Calculated properties

LDA run on CaPdO3 in Cmcm, No. 63 finished: unit-cell volume = 214.0 Å³, number of formula units Z = 4, volume per atom = 10.70 Å³
r2SCAN run on Na2Pd3Pb2 in R-3m finished: cell volume V (hexagonal axes) = 429.9 Å³, number of atoms in the cell = 21
MACE-MPA-0 (machine-learned potential) run on Sr4PdCu3 in Pmm2 finished: unit-cell volume (8 atoms) = 229.5 Å³
mBEEF run on rock-salt barium monosulfide finished: volume of the conventional unit cell (Z = 4) = 267.9 Å³
r2SCAN run on CdHfO3 (cadmium hafnate) in R3c, No. 161 finished: volume of the unit cell (hexagonal axes, 30 atoms) = 383.0 Å³, volume per atom = 12.77 Å³
MACE-MPA-0 (machine-learned potential) run on FePt6Ni in P4/mmm, No. 123 finished: conventional cell volume (Z = 1) = 118.1 Å³
r2SCAN run on In4P3Bi in I-42m, No. 121 finished: unit cell volume = 454.9 Å³, number of atoms in the cell = 16
LDA run on RbBiO3 in Pm-3m, No. 221 finished: unit cell volume (5 atoms) = 76.67 Å³